{"formula": "Fr2IrCl6", "sg": "Fm-3m, no. 225", "xc": "r²SCAN+rVV10", "cell volume per atom [A^3/atom]": 30.2}
{"formula": "Mg2CdTe3", "sg": "Cc, no. 9", "case": "missing Cd atom", "xc": "r²SCAN+rVV10 with HSE06 band edges", "zero-phonon transition energy for electron capture by the q = -1 defect [eV]": 1.35, "relaxation energy for electron capture in charge state -1 [eV]": 0.39, "mean phonon energy of the q → q − 1 electron-capture transition with q = -1 [meV]": 20, "S (Huang–Rhys, lower bound) for e⁻ capture at q = -1": 19.7, "classical energy barrier to non-radiative electron capture by the defect in charge state -1 [eV]": 0.58, "free-to-bound emission peak (radiative electron capture, initial q = -1) [eV]": 0.96}